With r²SCAN+U, we obtain for Ba₃PuTi₂O₉ (P3̄m1) a cell volume (Z = 1) of 211.6 Å³.
Calculations on TaVC₂ (R3̄m) with r2SCAN yield a unit cell volume (hexagonal axes, 12 atoms) of 121.6 Å³ and a volume per atom of 10.13 Å³.
Calculations on SrCa₅Te₆ (C2/m) with r2SCAN yield a unit cell volume of 800.2 Å³, a number of formula units Z of 2 and a volume per atom of 33.34 Å³.
Calculations on LaCuOS (P4/nmm) with PBEsol yield a volume of the unit cell of 129.9 Å³ and a number of atoms in the cell of 8.
With r²SCAN+U, we obtain for K₅Ni₂F₁₂ (R3̄m) a unit-cell volume (hexagonal axes, Z = 3) of 896.6 Å³.
With SevenNet-l3i5 (machine-learned potential), we obtain for Y₃RhO₇ (C222₁) a unit cell volume of 586.7 Å³, a number of atoms in the cell of 44 and a volume per atom of 13.33 Å³.
With r²SCAN+rVV10, we obtain for Cd₃SeTe₂ (P3̄m1) (remark: doubtful: two programs disagree under rev-vdW-DF2) a conventional cell volume of 156.6 Å³ and a number of formula units Z of 1.
Calculations on CoMn (Pm3̄m) with PBEsol yield a conventional cell volume (Z = 1) of 22.16 Å³.